DFT-r2SCAN gives In$_{2}$FeSc (space group Cmcm) a conventional cell volume of 320.6 Å³, a number of formula units Z of 4 and a volume per atom of 20.04 Å³.

DFT-PBEsol predicts that MoSi2-type Al$_{2}$Os has a unit-cell volume of 82.62 Å³ and a number of formula units Z of 2.

DFT-HSE06 gives ZnHgSe$_{2}$ (space group I$\bar{4}$2d) a cell volume V of 416.3 Å³ and a number of formula units Z of 4.

DFT-r2SCAN gives Rh$_{4}$Ni$_{4}$Co (space group I4/mmm) a cell volume (18 atoms) of 220.1 Å³ and a volume per atom of 12.23 Å³.

DFT-PBE gives CsCl-type MnPd (remark: not the ground state) a unit cell volume (2 atoms) of 30.45 Å³.

DFT-r2SCAN predicts that Al$_{5}$Co$_{6}$Si (space group Cmmm) has a volume of the unit cell (Z = 2) of 268.8 Å³.

DFT-r2SCAN predicts that Pb$_{2}$Ba (space group P$\bar{3}$m1) has a cell volume of 114.1 Å³ and a number of formula units Z of 1.

DFT-PBE gives SnGeSb2TeSe4 (space group Cm) a unit cell volume of 532.4 Å³, a number of formula units Z of 2 and a volume per atom of 29.58 Å³.

DFT-r2SCAN predicts that In$_{6}$Ir$_{4}$Sr (space group I$\bar{4}$2m) has a unit cell volume of 486.2 Å³, a number of atoms in the cell of 22 and a volume per atom of 22.10 Å³.

MACE-MPA-0 (machine-learned potential) gives CoFe$_{4}$Zr (space group R3m) a unit cell volume (hexagonal axes, Z = 3) of 241.4 Å³.

DFT-r2SCAN predicts that YZnGa (space group P63mc) has a unit-cell volume of 119.7 Å³ and a number of atoms in the cell of 6.

DFT-PBEsol gives BaSr2MgP2O (space group I4mm) a volume of the conventional unit cell (14 atoms) of 347.8 Å³.